| Compound | Space group | Functional | Remark | Result |
|---|---|---|---|---|
| Cd5Hg7S12 | Pm | Stillinger-Weber (force field) | - | cell volume (Z = 1) 600.2 Å³ |
| tetragonal Ra2CuTeO6 | I4/mmm, #139 | HSE06 | - | unit cell volume (20 atoms) 286.6 Å³ |
| triclinic BaCu2V2O8 | P-1, #2 | r2SCAN+U | - | cell volume (Z = 1) 168.6 Å³ |
| AuCu3-type ScPd3 | - | PET-OMat-S (machine-learned potential) | - | unit cell volume (4 atoms) 64.33 Å³; volume per atom 16.08 Å³ |
| trigonal MnNi2O3 | P-3m1, #164 | PBE | - | unit cell volume (6 atoms) 58.57 Å³; volume per atom 9.762 Å³ |
| rhombohedral BiGeTe3 | R-3, #148 | r2SCAN | - | unit cell volume (hexagonal axes) 1074 Å³; number of atoms in the cell 30; volume per atom 35.79 Å³ |
| CsCl-type RhIn | Pm-3m | WC | - | conventional cell volume 32.79 Å³; number of formula units Z 1 |
| beta-calcium | - | r2SCAN | - | cell volume V 86.91 Å³; number of atoms in the cell 2 |
| tetragonal ZrPd7As2 | I4/mmm, #139 | PBEsol | - | unit cell volume 322.5 Å³; number of atoms in the cell 20; volume per atom 16.12 Å³ |
| fluorite-type LaH2 | Fm-3m | PBEsol | - | unit cell volume (12 atoms) 175.2 Å³ |
| trigonal Ge7C | P3m1, #156 | PET-OMat-S (machine-learned potential) | - | unit cell volume (8 atoms) 166.9 Å³ |
| monoclinic MnZn6Ga6 | C2/m, #12 | PBEsol | - | cell volume (Z = 2) 399.3 Å³ |
| Lu3BiV4O16 | P-4m2 | r2SCAN | - | conventional cell volume 315.1 Å³; number of formula units Z 1 |
| orthorhombic Sc3FeAg2 | Cmmm, #65 | SevenNet-0 (machine-learned potential) | - | cell volume V 448.1 Å³; number of atoms in the cell 24; volume per atom 18.67 Å³ |
| tetragonal Ti3Te2 | I4/mmm, #139 | r2SCAN+rVV10 | - | unit-cell volume 220.5 Å³; number of formula units Z 2; volume per atom 22.05 Å³ |
| tetragonal Y2AlGe2 | P4/mbm, #127 | PBE | - | unit-cell volume (10 atoms) 213.9 Å³; volume per atom 21.39 Å³ |
| orthorhombic Na3AlP2 | Ibam, #72 | LAK | - | conventional cell volume (Z = 4) 529.4 Å³; volume per atom 22.06 Å³ |
| rock-salt ScS | Fm-3m | r2SCAN | - | unit cell volume 141.3 Å³; number of atoms in the cell 8 |
| orthorhombic Ga5N4Sb | Imm2, #44 | HSE06 | - | volume of the conventional unit cell 277.0 Å³; number of atoms in the cell 20; volume per atom 13.85 Å³ |
| baddeleyite-type titanium dioxide | - | MACE-MPA-0 (machine-learned potential) | - | volume of the conventional unit cell (12 atoms) 119.6 Å³ |
| tetragonal TiRu2Cu | P4/mmm, #123 | PBEsol | - | unit cell volume (4 atoms) 53.33 Å³; volume per atom 13.33 Å³ |
| monoclinic ZrTiV4Mo6 | C2/m, #12 | HSE06 | - | cell volume 361.0 Å³; number of formula units Z 2 |
| rhombohedral CaSnS2 | R-3m, #166 | PET-OMat-S+D3(BJ) (machine-learned potential) | - | conventional cell volume (hexagonal axes) 283.5 Å³; number of atoms in the cell 12 |
| triclinic Sn3PbCl4I4 | P1, #1 | rVV10 | doubtful: it relaxed to a cell whose proportions differ from the given one's by over 8% | cell volume (Z = 1) 424.4 Å³; volume per atom 35.37 Å³ |